Simulation summary

| crystal | space group | case | theory | result |
|---|---|---|---|---|
| rhombohedral NiSc$_2$SnO$_6$ | R3 | - | r²SCAN+U | elastic constant C$_{11}$ 306 GPa; elastic constant C$_{12}$ 156 GPa; elastic constant C$_{13}$ 122 GPa; elastic constant C$_{33}$ 257 GPa; elastic constant C$_{44}$ 80.5 GPa; elastic constant C$_{14}$ 4.6 GPa |
| hexagonal K$_4$Na$_2$AsBi | P$\bar{6}$m2 | Se on the Bi site (SeBi), 1/4 substitution | DFT-HSE06 | calculated largest energy gap near the Fermi level 0.308 eV; calculated gap between the highest occupied and lowest unoccupied levels 0.000 eV |
| Fe2VAl | Fm-3m | - | r²SCAN, of the electrons alone, at long wavelengths | real part of the refractive index 5.765; birefringence 0.000 |
| tetragonal Hg$_5$Se$_2$Te$_3$ | I$\bar{4}$m2 | - | DFT-r2SCAN | minimum optical phonon frequency ω$_{min}$ at the Γ point (imaginary modes negative) 12.50 1/cm |